Calculated properties

DFT-PBEsol gives CaAl2La (space group Fm-3m) a stiffness matrix element C44 of 53.96 GPa, a polycrystalline Poisson's ratio ν (Hill average) of 0.225, a polycrystalline P-wave velocity of 4.883 km s⁻¹, a polycrystalline shear wave velocity of 2.910 km s⁻¹ and an elastic Debye temperature θ<sub>D</sub> of 325.5 K. SevenNet-0 (machine-learned potential) predicts that Y<sub>2</sub>Hf<sub>2</sub>Co<sub>3</sub> (space group R-3m, No. 166) (remark: doubtful: it relaxed to a cell whose proportions differ from the given one's by over 8%) has a stiffness matrix element C44 of 28.39 GPa, a polycrystalline Poisson's ratio ν (Hill average) of 0.388, a polycrystalline P-wave velocity of 3.690 km s⁻¹, a polycrystalline shear wave velocity of 1.577 km s⁻¹ and an elastic Debye temperature θ<sub>D</sub> of 194.2 K. MACE-MPA-0+D3(BJ) (machine-learned potential) predicts that Mg2Al2S3Te2 (space group P-3m1) has a stiffness matrix element C44 of 10.70 GPa and a polycrystalline Poisson's ratio ν (Hill average) of 0.294. SevenNet-l3i5 (machine-learned potential) predicts that BaRu2O6 (space group P-31m) has a stiffness matrix element C44 of 26.96 GPa, a polycrystalline Poisson's ratio ν (Hill average) of 0.340, a polycrystalline P-wave velocity of 4.816 km s⁻¹, a polycrystalline shear wave velocity of 2.373 km s⁻¹ and an elastic Debye temperature θ<sub>D</sub> of 320.1 K. DFT-PBEsol predicts that W2MoCr (space group Fm-3m) has a stiffness matrix element C44 of 123.6 GPa, a polycrystalline Poisson's ratio ν (Hill average) of 0.296, a polycrystalline P-wave velocity of 5.761 km s⁻¹, a polycrystalline shear wave velocity of 3.100 km s⁻¹ and an elastic Debye temperature θ<sub>D</sub> of 422.2 K. MACE-MPA-0 (machine-learned potential) gives B<sub>2</sub>AsN (space group P-4m2, No. 115) (remark: doubtful: it relaxed to a cell whose proportions differ from the given one's by over 8%) a stiffness matrix element C44 of 194.4 GPa, a polycrystalline Poisson's ratio ν (Hill average) of 0.259, a hardness (Vickers, empirical estimate) of 21.38 GPa, a polycrystalline P-wave velocity of 9.458 km s⁻¹, a polycrystalline shear wave velocity of 5.395 km s⁻¹ and an elastic Debye temperature θ<sub>D</sub> of 844.8 K. DFT-r2SCAN gives Ir<sub>2</sub>HgGa (space group Fm-3m, No. 225) a stiffness matrix element C44 of 4.30 GPa, a polycrystalline Poisson's ratio ν (Hill average) of 0.472, a polycrystalline P-wave velocity of 3.674 km s⁻¹, a polycrystalline shear wave velocity of 0.844 km s⁻¹ and an elastic Debye temperature θ<sub>D</sub> of 114.7 K. DFT-r2SCAN gives RbMgCrF6 (space group P312) a stiffness matrix element C44 of 16.47 GPa, a maximum local spin moment of 2.852 μB, a polycrystalline Poisson's ratio ν (Hill average) of 0.310, a polycrystalline P-wave velocity of 4.572 km s⁻¹, a polycrystalline shear wave velocity of 2.398 km s⁻¹ and an elastic Debye temperature θ<sub>D</sub> of 317.3 K. SevenNet-0 (machine-learned potential) predicts that dititanium nitride (space group P6<sub>3</sub>/mmc, No. 194) has a stiffness matrix element C44 of 36.37 GPa, a polycrystalline Poisson's ratio ν (Hill average) of 0.299, a polycrystalline P-wave velocity of 6.920 km s⁻¹, a polycrystalline shear wave velocity of 3.703 km s⁻¹ and an elastic Debye temperature θ<sub>D</sub> of 539.8 K. SevenNet-0 (machine-learned potential) gives CaCoPtSi<sub>2</sub> (space group I-4m2, No. 119) a stiffness matrix element C44 of 41.19 GPa, a polycrystalline Poisson's ratio ν (Hill average) of 0.356, a polycrystalline P-wave velocity of 4.878 km s⁻¹, a polycrystalline shear wave velocity of 2.308 km s⁻¹ and an elastic Debye temperature θ<sub>D</sub> of 305.4 K. PET-OMat-S (machine-learned potential) gives ZrSnS<sub>4</sub> (space group I-4, No. 82) a stiffness matrix element C44 of 8.36 GPa, a polycrystalline Poisson's ratio ν (Hill average) of 0.237, a polycrystalline P-wave velocity of 2.425 km s⁻¹, a polycrystalline shear wave velocity of 1.423 km s⁻¹ and an elastic Debye temperature θ<sub>D</sub> of 148.3 K. EAM (force field) gives Co2Cu5 (space group R-3m) a stiffness matrix element C44 of 44.66 GPa, a polycrystalline Poisson's ratio ν (Hill average) of 0.330, a polycrystalline P-wave velocity of 4.870 km s⁻¹, a polycrystalline shear wave velocity of 2.452 km s⁻¹ and an elastic Debye temperature θ<sub>D</sub> of 361.3 K. MACE-MPA-0 (machine-learned potential) predicts that HfTiMnRh (space group P4mm, No. 99) has a stiffness matrix element C44 of 64.98 GPa, a polycrystalline Poisson's ratio ν (Hill average) of 0.309, a polycrystalline P-wave velocity of 5.048 km s⁻¹, a polycrystalline shear wave velocity of 2.655 km s⁻¹ and an elastic Debye temperature θ<sub>D</sub> of 357.1 K. MACE-MPA-0 (machine-learned potential) gives ZrRuIr<sub>2</sub> (space group P4/mmm, No. 123) a stiffness matrix element C44 of 165.2 GPa, a polycrystalline Poisson's ratio ν (Hill average) of 0.278, a polycrystalline P-wave velocity of 5.265 km s⁻¹, a polycrystalline shear wave velocity of 2.919 km s⁻¹ and an elastic Debye temperature θ<sub>D</sub> of 385.6 K. PET-OMat-S (machine-learned potential) gives Zr<sub>2</sub>NbSb (space group P4/mmm, No. 123) a stiffness matrix element C44 of 42.58 GPa, a polycrystalline Poisson's ratio ν (Hill average) of 0.318, a polycrystalline P-wave velocity of 4.795 km s⁻¹, a polycrystalline shear wave velocity of 2.475 km s⁻¹ and an elastic Debye temperature θ<sub>D</sub> of 297.8 K. EAM (force field) predicts that CoAg<sub>5</sub> (space group P4/mmm, No. 123) has a stiffness matrix element C44 of 52.60 GPa, a polycrystalline Poisson's ratio ν (Hill average) of 0.351, a polycrystalline P-wave velocity of 3.978 km s⁻¹, a polycrystalline shear wave velocity of 1.906 km s⁻¹ and an elastic Debye temperature θ<sub>D</sub> of 252.5 K.